According to r2SCAN meta-GGA, Nb3Au4 (space group I4/mmm) has a conventional cell volume of 246.3 Å³ and a number of formula units Z of 2.
At the r2SCAN meta-GGA level, AgSn2Sb3 (space group Cc) shows a conventional cell volume of 819.6 Å³ and a number of atoms in the cell of 24.
According to r2SCAN meta-GGA, Fe4AlSi3 (space group R3) has a conventional cell volume (hexagonal axes, Z = 3) of 272.6 Å³.
At the SevenNet-0 (machine-learned potential) level, TaHf (space group #221) shows a conventional cell volume of 40.19 Å³ and a number of formula units Z of 1.
According to BEEF-vdW, Mg4Co2Fe (space group #139) has a conventional cell volume (Z = 2) of 236.2 Å³ and a volume per atom of 16.87 Å³.
According to r2SCAN meta-GGA, Ga3In2N5 (space group #8) has a conventional cell volume of 259.8 Å³ and a number of formula units Z of 2.
According to PET-OMAD-S (machine-learned potential), GaInTe2 (space group #140) has a conventional cell volume of 455.0 Å³ and a number of formula units Z of 4.
According to revPBE, Mn5Si3O12 (space group Ia-3d) has a conventional cell volume (160 atoms) of 1746 Å³.
At the r2SCAN+D4 level, NiLuSi3 (space group #65) shows a conventional cell volume (Z = 4) of 309.4 Å³.
At the HSE06 hybrid DFT level, ZnCoZr (space group #189) (remark: doubtful: it relaxed to a cell whose proportions differ from the given one's by over 8%) shows a conventional cell volume (Z = 3) of 136.7 Å³.
According to DFT (PBEsol), AlW3 (space group #129) has a conventional cell volume of 123.2 Å³ and a number of atoms in the cell of 8.
At the DFT (PBEsol) level, CuAuPd2 (space group #123) shows a conventional cell volume of 57.40 Å³ and a number of atoms in the cell of 4.
At the HSE06 hybrid DFT level, BaCO3 (space group #100) shows a conventional cell volume of 138.4 Å³, a number of formula units Z of 2 and a volume per atom of 13.84 Å³.
At the r2SCAN meta-GGA level, Ga2SrSe4 (space group #66) shows a conventional cell volume (Z = 4) of 761.9 Å³.
At the r2SCAN meta-GGA level, orthorhombic KH2PO4 shows a conventional cell volume (Z = 8) of 775.0 Å³.
At the r2SCAN meta-GGA level, NbSi2N4 (space group P63/mmc) shows a conventional cell volume (Z = 2) of 151.3 Å³ and a volume per atom of 10.81 Å³.